DFT results

SiS4 (I-42d, no. 122); r²SCAN+rVV10; E_f -0.31 eV atom⁻¹
AuLiCl2 (R-3m, no. 166); r²SCAN+rVV10; E_f -1.20 eV atom⁻¹
SnRaCl6 (R-3, no. 148); r²SCAN+rVV10; E_f -1.90 eV atom⁻¹
Sn2CdBa (Amm2, no. 38); DFT-PBEsol; E_f -0.29 eV atom⁻¹
TiHfCO (P4/mmm); DFT-r2SCAN; E_f -1.81 eV atom⁻¹
Gd2SbO4Br (P4/mmm, no. 123); r²SCAN+rVV10; E_f -2.52 eV atom⁻¹
BiSbO3 (F-43m, no. 216); r²SCAN+rVV10; E_f -1.36 eV atom⁻¹
BiAg2Ca2As (P21/m, no. 11); DFT-r2SCAN; E_f -0.74 eV atom⁻¹
MoGeSi (I4mm); DFT-r2SCAN; E_f -0.26 eV atom⁻¹
CuFe5O8 (F-43m); DFT-r2SCAN; E_f -1.50 eV atom⁻¹
VMnLiO5 (C2, no. 5); r²SCAN+U; E_f -2.16 eV atom⁻¹
Ba3Sr2Cl9 (P-4), no spin; r²SCAN+rVV10; E_f -2.83 eV atom⁻¹
CdBrF (Pnma); r²SCAN+D3; E_f -1.73 eV atom⁻¹
Ru4FeMgSb2 (I41/amd, no. 141); r²SCAN+rVV10; E_f -0.20 eV atom⁻¹
Ga3Sc2N5 (P3m1, no. 156); DFT-r2SCAN; E_f -1.14 eV atom⁻¹
Hf6GeAs2 (P-62m); DFT-r2SCAN; E_f -0.79 eV atom⁻¹
NiZrB2 (Pnma, no. 62); DFT-r2SCAN; E_f -0.76 eV atom⁻¹
Ti2CAs (R-3m, no. 166); DFT-PBEsol; E_f -0.89 eV atom⁻¹
Hg4OHCl3 (Pm, no. 6); r²SCAN+D4; E_f -0.70 eV atom⁻¹
Pb3Pd5Ba (Cmcm, no. 63), ISPIN = 1; DFT-r2SCAN; E_f -0.42 eV atom⁻¹
FeCo3Se8 (P2/m, no. 10); r²SCAN+rVV10; E_f -0.35 eV atom⁻¹
ScSr2O4 (I4/mmm, no. 139); DFT-r2SCAN; E_f -3.01 eV atom⁻¹
Cd2PbS3 (I-4m2); PBEsol+D3; E_f -0.62 eV atom⁻¹
cubic PbTiO3 (Pm-3m); DFT-HSE06; E_f -2.33 eV atom⁻¹; vs measured: PbTiO3 (macedonite, P4mm): formation enthalpy = -1198.7 kJ/mol, or -2.4847 eV/atom (298.15 K)